Calculated properties

Calculations on PbTeO3 [R3c] with DFT (r2SCAN) yield a unit cell volume (hexagonal axes, 30 atoms) of 537.6 Å³.

With DFT (r2SCAN), we obtain for trigonal Ti10Sn7 [P-31m, No. 162] a unit-cell volume (Z = 1) of 325.4 Å³ and a volume per atom of 19.14 Å³.

With DFT (r2SCAN), we obtain for La4Ni3O8 [I4/mmm] a unit cell volume (Z = 2) of 409.2 Å³.

Calculations on SrGa4S7 [C2/c] with DFT-PBEsol yield a unit-cell volume (48 atoms) of 1154 Å³.

Calculations on monoclinic Zn2Hg2SeS2Te [Pm, No. 6] with PET-OMat-S (machine-learned potential) yield a unit-cell volume of 212.9 Å³, a number of atoms in the cell of 8 and a volume per atom of 26.62 Å³.

Calculations on rhombohedral HfMoCN [R3m, No. 160] with PET-OMat-S (machine-learned potential) yield a volume of the unit cell (hexagonal axes) of 134.0 Å³, a number of formula units Z of 3 and a volume per atom of 11.17 Å³.

Calculations on tetragonal K2HgTe2 [I4/mmm, No. 139] with DFT (r2SCAN) yield a volume of the conventional unit cell (10 atoms) of 462.4 Å³.

With HSEsol, we obtain for cubic BaPt [Fm-3m, No. 225] a unit cell volume (8 atoms) of 251.4 Å³ and a volume per atom of 31.42 Å³.